Simulation summary

Q: What does r²SCAN+rVV10 shifted to the HSE06 gap give for CsSnBrCl$_{2}$ (I4/mcm, #140)?
A: The theoretical onset above band gap is 0.04 eV, the onset of direct absorption at 10 per μm is 2.32 eV, the direct absorption at 589 nm is 7.7 per μm and the efficiency of an ideal solar cell 0.5 μm thick by direct absorption is 30.8 %.

Q: What does r²SCAN+rVV10 shifted to the HSE06 gap give for Ca$_{4}$SbS$_{2}$ (Cmcm, #63)?
A: The theoretical onset above band gap is 0.29 eV, the onset of direct absorption at 10 per μm is 1.28 eV, the direct absorption at 589 nm is 10 per μm and the efficiency of an ideal solar cell 0.5 μm thick by direct absorption is 19.3 %.

Task: estimate the r²SCAN+rVV10 shifted to the HSE06 gap result for BiSb$_{3}$Te$_{6}$ (R3m, #160).
Answer: theoretical onset above band gap 0.18 eV, onset of direct absorption at 10 per μm 1.02 eV, direct absorption at 589 nm 120 per μm and efficiency of an ideal solar cell 0.5 μm thick by direct absorption 15.0 %

Q: What does r²SCAN shifted to the HSE06 gap give for Na$_{2}$Li$_{2}$ZrSe$_{4}$ (C2/m, #12)?
A: The theoretical onset above band gap is 0.07 eV, the onset of direct absorption at 10 per μm is 2.87 eV, the direct absorption at 589 nm is 9.4 per μm and the efficiency of an ideal solar cell 0.5 μm thick by direct absorption is 27.2 %.

Q: What does r²SCAN shifted to the HSE06 gap + SOC give for Cs2PbHg2Te4 (C2/m)?
A: The theoretical onset above band gap is 0.21 eV, the onset of direct absorption at 10 per μm is 2.14 eV, the direct absorption at 589 nm is 9.2 per μm and the efficiency of an ideal solar cell 0.5 μm thick by direct absorption is 25.6 %.

Q: What does r²SCAN+rVV10 shifted to the HSE06 gap give for Bi$_{3}$AsTe$_{3}$ (P2$_{1}$/m, #11)?
A: The theoretical onset above band gap is 0.26 eV, the onset of direct absorption at 10 per μm is 0.82 eV, the direct absorption at 589 nm is 110 per μm and the efficiency of an ideal solar cell 0.5 μm thick by direct absorption is 7.9 %.

Q: What does r²SCAN shifted to the HSE06 gap give for Ru$_{2}$O$_{3}$F$_{3}$ (R-3, #148)?
A: The theoretical onset above band gap is 0.25 eV, the onset of direct absorption at 10 per μm is 1.54 eV, the direct absorption at 589 nm is 69 per μm and the efficiency of an ideal solar cell 0.5 μm thick by direct absorption is 25.8 %.

Q: What does r²SCAN+rVV10 shifted to the HSE06 gap give for Tl$_{3}$Pb$_{2}$TaS$_{6}$ (C2/m, #12)?
A: The theoretical onset above band gap is 0.21 eV, the onset of direct absorption at 10 per μm is 2.09 eV, the direct absorption at 589 nm is 11 per μm and the efficiency of an ideal solar cell 0.5 μm thick by direct absorption is 24.9 %.

Task: estimate the r²SCAN+rVV10 shifted to the HSE06 gap result for LiNpCl6 (R-3).
Answer: theoretical onset above band gap 0.04 eV, onset of direct absorption at 10 per μm 3.54 eV, direct absorption at 589 nm 0.00 per μm and efficiency of an ideal solar cell 0.5 μm thick by direct absorption 7.8 %

Task: estimate the r²SCAN+rVV10 shifted to the HSE06 gap result for GeAs$_{2}$Te$_{4}$ (R-3m, #166).
Answer: theoretical onset above band gap 0.23 eV, onset of direct absorption at 10 per μm 0.80 eV, direct absorption at 589 nm 140 per μm and efficiency of an ideal solar cell 0.5 μm thick by direct absorption 10.9 %

Q: What does r²SCAN+rVV10 shifted to the HSE06 gap give for ordered Hg$_{0.5}$Cd$_{0.5}$S (P3m1, #156)?
A: The theoretical onset above band gap is 0.03 eV, the onset of direct absorption at 10 per μm is 2.51 eV, the direct absorption at 589 nm is 7.9 per μm and the efficiency of an ideal solar cell 0.5 μm thick by direct absorption is 32.0 %.

Q: What does r²SCAN shifted to the HSE06 gap give for RbEr$_{2}$Cu$_{3}$S$_{5}$ (Cmcm, #63) (remark: 4f levels left out)?
A: The theoretical onset above band gap is 0.34 eV, the onset of direct absorption at 10 per μm is 3.14 eV, the direct absorption at 589 nm is 0.00 per μm and the efficiency of an ideal solar cell 0.5 μm thick by direct absorption is 7.5 %.

Q: What does r²SCAN shifted to the HSE06 gap give for Al$_{2}$AmS$_{4}$ (Cccm, #66)?
A: The theoretical onset above band gap is 0.17 eV, the onset of direct absorption at 10 per μm is 3.14 eV, the direct absorption at 589 nm is 0.00 per μm and the efficiency of an ideal solar cell 0.5 μm thick by direct absorption is 12.5 %.

Task: estimate the r²SCAN shifted to the HSE06 gap result for ordered Mg$_{2}$Sn$_{0.5}$Ge$_{0.5}$ (R-3m, #166).
Answer: theoretical onset above band gap 1.00 eV, onset of direct absorption at 10 per μm 2.24 eV, direct absorption at 589 nm 7.3 per μm and efficiency of an ideal solar cell 0.5 μm thick by direct absorption 1.8 %

Q: What does r²SCAN+U+rVV10 shifted to the HSE06 gap give for V3TeCl7 (P3m1)?
A: The theoretical onset above band gap is 0.02 eV, the onset of direct absorption at 10 per μm is 2.24 eV, the direct absorption at 589 nm is 0.00 per μm and the efficiency of an ideal solar cell 0.5 μm thick by direct absorption is 14.7 %.

Q: What does r²SCAN+U shifted to the HSE06 gap give for Na$_{3}$Fe$_{2}$PdO$_{6}$ (C2/m, #12)?
A: The theoretical onset above band gap is 0.05 eV, the onset of direct absorption at 10 per μm is 3.26 eV, the direct absorption at 589 nm is 0.00 per μm and the efficiency of an ideal solar cell 0.5 μm thick by direct absorption is 6.2 %.

Q: What does r²SCAN shifted to the HSE06 gap give for Na$_{4}$LiOsO$_{6}$ (C2/m, #12)?
A: The theoretical onset above band gap is 0.09 eV, the onset of direct absorption at 10 per μm is 1.64 eV and the efficiency of an ideal solar cell 0.5 μm thick by direct absorption is 20.8 %.

Q: What does r²SCAN shifted to the HSE06 gap give for Ba$_{2}$EuRuO$_{6}$ (C2/m, #12)?
A: The theoretical onset above band gap is 0.09 eV, the onset of direct absorption at 10 per μm is 2.41 eV, the direct absorption at 589 nm is 0.00 per μm and the efficiency of an ideal solar cell 0.5 μm thick by direct absorption is 15.3 %.

Task: estimate the r²SCAN+U shifted to the HSE06 gap result for orthorhombic perovskite FeTiO$_{3}$.
Answer: theoretical onset above band gap 0.10 eV, onset of direct absorption at 10 per μm 3.41 eV, direct absorption at 589 nm 1.2 per μm and efficiency of an ideal solar cell 0.5 μm thick by direct absorption 19.6 %

Q: What does r²SCAN shifted to the HSE06 gap give for Tl2Ag2US4 (C2/m)?
A: The theoretical onset above band gap is 0.31 eV, the onset of direct absorption at 10 per μm is 2.94 eV, the direct absorption at 589 nm is 0.58 per μm and the efficiency of an ideal solar cell 0.5 μm thick by direct absorption is 15.4 %.

Task: estimate the r²SCAN+rVV10 shifted to the HSE06 gap result for SrPr2Se4 (I-42d) (remark: 4f levels left out).
Answer: theoretical onset above band gap 0.28 eV, onset of direct absorption at 10 per μm 3.17 eV, direct absorption at 589 nm 0.00 per μm and efficiency of an ideal solar cell 0.5 μm thick by direct absorption 7.6 %

Task: estimate the r²SCAN+rVV10 shifted to the HSE06 gap result for CaAg$_{2}$PuCl$_{8}$ (P2/m, #10).
Answer: theoretical onset above band gap 0.01 eV, onset of direct absorption at 10 per μm 1.25 eV, direct absorption at 589 nm 7.8 per μm and efficiency of an ideal solar cell 0.5 μm thick by direct absorption 33.0 %

Q: What does r²SCAN+rVV10 shifted to the HSE06 gap give for NaPdPaTe$_{3}$ (Cmcm, #63)?
A: The theoretical onset above band gap is 0.31 eV, the onset of direct absorption at 10 per μm is 1.67 eV, the direct absorption at 589 nm is 35 per μm and the efficiency of an ideal solar cell 0.5 μm thick by direct absorption is 23.8 %.

Q: What does r²SCAN shifted to the HSE06 gap give for Na$_{2}$UN$_{3}$ (C2/m, #12)?
A: The theoretical onset above band gap is 0.10 eV, the onset of direct absorption at 10 per μm is 1.28 eV and the efficiency of an ideal solar cell 0.5 μm thick by direct absorption is 28.2 %.

Task: estimate the r²SCAN+rVV10 shifted to the HSE06 gap result for Tl3PmEr2Se6 (C2/m) (remark: 4f levels left out).
Answer: theoretical onset above band gap 1.10 eV, onset of direct absorption at 10 per μm 3.39 eV, direct absorption at 589 nm 0.016 per μm and efficiency of an ideal solar cell 0.5 μm thick by direct absorption 4.3 %

Task: estimate the r²SCAN+rVV10 shifted to the HSE06 gap result for BiSeAt (P3m1, #156).
Answer: theoretical onset above band gap 0.15 eV, onset of direct absorption at 10 per μm 2.02 eV, direct absorption at 589 nm 13 per μm and efficiency of an ideal solar cell 0.5 μm thick by direct absorption 22.1 %

Q: What does r²SCAN+rVV10 shifted to the HSE06 gap give for CuC$_{32}$N$_{8}$Cl$_{16}$ (C2/m, #12)?
A: The theoretical onset above band gap is 0.15 eV, the onset of direct absorption at 10 per μm is 1.39 eV, the direct absorption at 589 nm is 2.0 per μm and the efficiency of an ideal solar cell 0.5 μm thick by direct absorption is 25.4 %.

Task: estimate the r²SCAN+rVV10 shifted to the HSE06 gap result for Na$_{3}$AgPu$_{2}$Se$_{6}$ (C2/m, #12).
Answer: theoretical onset above band gap 0.17 eV, onset of direct absorption at 10 per μm 1.07 eV, direct absorption at 589 nm 12 per μm and efficiency of an ideal solar cell 0.5 μm thick by direct absorption 24.0 %

Task: estimate the r²SCAN+rVV10 shifted to the HSE06 gap result for CuTaS$_{3}$ (P2$_{1}$/m, #11).
Answer: theoretical onset above band gap 0.15 eV, onset of direct absorption at 10 per μm 1.35 eV, direct absorption at 589 nm 17 per μm and efficiency of an ideal solar cell 0.5 μm thick by direct absorption 24.4 %

Q: What does r²SCAN+rVV10 shifted to the HSE06 gap give for ordered In$_{0.25}$Ga$_{0.75}$Te (P6$_{3}$mc, #186)?
A: The theoretical onset above band gap is 0.73 eV, the onset of direct absorption at 10 per μm is 2.82 eV, the direct absorption at 589 nm is 1.9 per μm and the efficiency of an ideal solar cell 0.5 μm thick by direct absorption is 15.8 %.

Task: estimate the r²SCAN+rVV10 shifted to the HSE06 gap result for CsNaLiSb (P2$_{1}$/m, #11).
Answer: theoretical onset above band gap 0.38 eV, onset of direct absorption at 10 per μm 2.20 eV, direct absorption at 589 nm 7.3 per μm and efficiency of an ideal solar cell 0.5 μm thick by direct absorption 24.8 %

Q: What does r²SCAN+rVV10 shifted to the HSE06 gap give for AgPuTeSe (C2/m)?
A: The theoretical onset above band gap is 0.35 eV, the onset of direct absorption at 10 per μm is 2.62 eV, the direct absorption at 589 nm is 6.6 per μm and the efficiency of an ideal solar cell 0.5 μm thick by direct absorption is 17.9 %.